Calculated properties

RPA+ on HSE06's orbitals predicts that Siᵢ migration in bixbyite yttrium oxide (neutral) (remark: this method missed its lab check) has a migration barrier (in all three dimensions) of 1.51 eV.